{"compound": "calcium silver silicide (Ca3AgSi3)", "space_group": "C2/m, monoclinic", "method": "r²SCAN", "mean Bader basin volume V_Bader of Ca [Å³]": 14.6, "mean Bader basin volume V_Bader of Ag [Å³]": 24.4, "mean Bader basin volume V_Bader of Si [Å³]": 29.9}
{"compound": "MnCo intermetallic", "space_group": "Imma, orthorhombic", "method": "r²SCAN", "mean Bader basin volume V_Bader of Mn [Å³]": 11.8, "mean Bader basin volume V_Bader of Co [Å³]": 13.0}
{"compound": "K2Am2Ti3O10", "space_group": "Fmm2", "method": "r²SCAN", "mean Bader basin volume V_Bader of K [Å³]": 18.7, "mean Bader basin volume V_Bader of Am [Å³]": 17.1, "mean Bader basin volume V_Bader of Ti [Å³]": 6.7, "mean Bader basin volume V_Bader of O [Å³]": 12.9}
{"compound": "CaZnAl intermetallic", "space_group": "R-3m, rhombohedral", "method": "r²SCAN", "mean Bader basin volume V_Bader of Ca [Å³]": 14.5, "mean Bader basin volume V_Bader of Zn [Å³]": 23.2, "mean Bader basin volume V_Bader of Al [Å³]": 23.2}
{"compound": "TlCuAsO4", "space_group": "C2/c, monoclinic", "method": "r2SCAN+U", "mean Bader basin volume V_Bader of Tl [Å³]": 31.9, "mean Bader basin volume V_Bader of Cu [Å³]": 12.2, "mean Bader basin volume V_Bader of As [Å³]": 7.7, "mean Bader basin volume V_Bader of O [Å³]": 15.2}
{"compound": "Ca2Pd2Zn3 intermetallic", "space_group": "C2/m, monoclinic", "method": "r²SCAN", "mean Bader basin volume V_Bader of Ca [Å³]": 14.5, "mean Bader basin volume V_Bader of Pd [Å³]": 24.9, "mean Bader basin volume V_Bader of Zn [Å³]": 19.4}
{"compound": "Hf2Pd3 intermetallic", "space_group": "C2/m, monoclinic", "method": "r²SCAN", "mean Bader basin volume V_Bader of Hf [Å³]": 13.9, "mean Bader basin volume V_Bader of Pd [Å³]": 19.8}
{"compound": "InAl7N8", "space_group": "Cm", "method": "r²SCAN", "mean Bader basin volume V_Bader of In [Å³]": 13.4, "mean Bader basin volume V_Bader of Al [Å³]": 3.9, "mean Bader basin volume V_Bader of N [Å³]": 16.9}